DFT results

| Formula | Theory | Valence offset (film less substrate) [eV] |
|---|---|---|
| film of rhombohedral CdCl<sub>2</sub> (0001) on rhombohedral GeTe (11-20) | r²SCAN+rVV10 with HSE06 band edges | -4.13 |